B2 PdBe by PBE → C44 78.43 GPa, Poisson's ratio (Voigt–Reuss–Hill average) 0.335, longitudinal sound speed in the polycrystalline material 5.574 km/s, polycrystalline transverse sound velocity 2.775 km/s, Θ_D (elastic) 412.7 K
bromine trifluoride (space group No. 36), +3% uniaxial strain along [001] by PBEsol+D3 → calculated band-gap energy 2.25 eV